Calculated properties

| formula | symmetry | theory | small-sphere absorption in water over the 400–700 nm range [μm²/μm³] | small-sphere absorption in water over the 700–1350 nm range [μm²/μm³] |
|---|---|---|---|---|
| GaNi4Ca2P3 | P-4m2 | r²SCAN | 28 | 7.3 |
| Zn3RhY | P21/m | r²SCAN | 16 | 4.6 |
| ZnPtPd | Cmcm | r²SCAN | 21 | 5.2 |
| Ba2PdAu3In4 | P-4m2 | r²SCAN | 28 | 4.7 |
| RhYGe | Cmcm | r²SCAN | 16 | 4.5 |
| Bi2AuPd2 | Immm | r²SCAN | 13 | 3.7 |
| Mo5P4 | I4/m | r²SCAN | 9.4 | 4.1 |
| ScMgGa2 | Cmcm | r²SCAN | 14 | 5.5 |
| Rh3Zr2Ge | P63/mmc | r²SCAN | 12 | 3.1 |
| Au6Ag6Ca | Immm | r²SCAN | 36 | 2.8 |
| PdMg3 | Pnma | r²SCAN | 18 | 2.1 |
| InHf3P | Cmcm | r²SCAN | 16 | 6.0 |